Simulation summary

With r2SCAN meta-GGA, we obtain for hexagonal Zr3Ti3SiAs2 (P-62m, No. 189) an electron occupation of the 4s subshell per arsenic atom of 1.5, a mean energy of the filled arsenic 4s states measured from the Fermi level of -12.14 eV, an electron occupation of the 4p subshell per arsenic atom of 3.8 and a mean energy of the filled arsenic 4p states measured from the Fermi level of -4.27 eV.

With r2SCAN meta-GGA, we obtain for orthorhombic Sc-Zn-In compound Sc2ZnIn3 (Fmmm, No. 69) an electron occupation of the 3d subshell per scandium atom of 2.0, a mean energy of the filled scandium 3d states measured from the Fermi level of -1.51 eV, an electron occupation of the 3d subshell per zinc atom of 10, a mean energy of the filled zinc 3d states measured from the Fermi level of -7.69 eV, an electron occupation of the 5s subshell per indium atom of 1.1 and a mean energy of the filled indium 5s states measured from the Fermi level of -6.37 eV.

Calculations on Rb2CdSnO4 (I-4) with r2SCAN meta-GGA yield an electron occupation of the 4p subshell per rubidium atom of 6.0, a DOS-weighted average of E − E_VBM over occupied Rb 4p states of -9.41 eV, an electron occupation of the 4d subshell per cadmium atom of 10, a DOS-weighted average of E − E_VBM over occupied Cd 4d states of -6.19 eV, an electron occupation of the 5s subshell per tin atom of 0.7 and a DOS-weighted average of E − E_VBM over occupied Sn 5s states of -5.26 eV.

With r2SCAN meta-GGA, we obtain for tetragonal La-Pt-Ga-Sn compound La2Pt4Ga3Sn (P-4m2, No. 115) an electron occupation of the 5d subshell per lanthanum atom of 2.0, a mean energy of the filled lanthanum 5d states measured from the Fermi level of -2.76 eV, an electron occupation of the 4f subshell per lanthanum atom of 0.2, a mean energy of the filled lanthanum 4f states measured from the Fermi level of -2.04 eV, an electron occupation of the 5d subshell per platinum atom of 9.0 and a mean energy of the filled platinum 5d states measured from the Fermi level of -3.56 eV.

With r2SCAN meta-GGA, we obtain for tetragonal Cu4CdZnSn2S8 (P-42m, No. 111) an electron occupation of the 3d subshell per copper atom of 9.8, a DOS-weighted average of E − E_VBM over occupied Cu 3d states of -1.83 eV, an electron occupation of the 4d subshell per cadmium atom of 10, a DOS-weighted average of E − E_VBM over occupied Cd 4d states of -8.96 eV, an electron occupation of the 3d subshell per zinc atom of 10 and a DOS-weighted average of E − E_VBM over occupied Zn 3d states of -7.40 eV.

With r2SCAN meta-GGA, we obtain for monoclinic Y-Ga-Al compound Y3Ga4Al2 (C2/m, No. 12) an electron occupation of the 4d subshell per yttrium atom of 2.0, a mean energy of the filled yttrium 4d states measured from the Fermi level of -1.91 eV, an electron occupation of the 4s subshell per gallium atom of 1.0, a mean energy of the filled gallium 4s states measured from the Fermi level of -7.19 eV, an electron occupation of the 4p subshell per gallium atom of 2.4 and a mean energy of the filled gallium 4p states measured from the Fermi level of -2.67 eV.

With r2SCAN meta-GGA, we obtain for cubic Ba-Ir-Au-Zn compound Ba2IrAuZn6 (Fm-3m, No. 225) an electron occupation of the 3d subshell per zinc atom of 10 and a mean energy of the filled zinc 3d states measured from the Fermi level of -7.46 eV.

With r²SCAN+rVV10, we obtain for LaAg3Cl6 (R-3) an electron occupation of the 4d subshell per silver atom of 9.9, a DOS-weighted average of E − E_VBM over occupied Ag 4d states of -1.55 eV, an electron occupation of the 5d subshell per lanthanum atom of 1.6, an electron occupation of the 4f subshell per lanthanum atom of 0.2, a DOS-weighted average of E − E_VBM over occupied La 4f states of -1.79 eV and an electron occupation of the 3p subshell per chlorine atom of 5.5.

Calculations on cubic Nb-Fe-Ru compound NbFeRu2 (Fm-3m, No. 225) with r2SCAN meta-GGA yield an electron occupation of the 4d subshell per niobium atom of 4.1, a mean energy of the filled niobium 4d states measured from the Fermi level of -3.30 eV, an electron occupation of the 3d subshell per iron atom of 6.3, a mean energy of the filled iron 3d states measured from the Fermi level of -3.98 eV, an electron occupation of the 4d subshell per ruthenium atom of 7.4 and a mean energy of the filled ruthenium 4d states measured from the Fermi level of -2.89 eV.

With r2SCAN meta-GGA, we obtain for tetragonal LaCoCuGe2 (lanthanum cobalt copper germanide) (I-4m2, No. 119) an electron occupation of the 5d subshell per lanthanum atom of 2.3, a mean energy of the filled lanthanum 5d states measured from the Fermi level of -2.67 eV, an electron occupation of the 4f subshell per lanthanum atom of 0.2, a mean energy of the filled lanthanum 4f states measured from the Fermi level of -1.93 eV, an electron occupation of the 3d subshell per cobalt atom of 7.7 and a mean energy of the filled cobalt 3d states measured from the Fermi level of -2.49 eV.

Calculations on HoPt2Si (Pnma) with r2SCAN meta-GGA yield an electron occupation of the 5d subshell per holmium atom of 2.2, a mean energy of the filled holmium 5d states measured from the Fermi level of -3.36 eV, an electron occupation of the 5d subshell per platinum atom of 9.0, a mean energy of the filled platinum 5d states measured from the Fermi level of -3.97 eV, an electron occupation of the 3p subshell per silicon atom of 2.9 and a mean energy of the filled silicon 3p states measured from the Fermi level of -4.49 eV.

Calculations on triclinic Ag8GeTe6 (P1, No. 1) with r²SCAN+rVV10 yield an electron occupation of the 4d subshell per silver atom of 9.9, a DOS-weighted average of E − E_VBM over occupied Ag 4d states of -4.33 eV, an electron occupation of the 4s subshell per germanium atom of 1.4, a DOS-weighted average of E − E_VBM over occupied Ge 4s states of -9.85 eV, an electron occupation of the 4p subshell per germanium atom of 2.5 and an electron occupation of the 5s subshell per tellurium atom of 1.8.